crystal & space group & case & method & remark & lowest optical phonon at the zone centre (negative if imaginary) [cm⁻¹] \\
\hline
As2OSe2 & C2/m & - & r2SCAN+D3(BJ) & doubtful & -239.7 \\
tetragonal Ga$_2$PN & No. 123 & +2.4% biaxial strain in the (001) plane & PET-OMAD-S (machine-learned potential) & - & -264.0 \\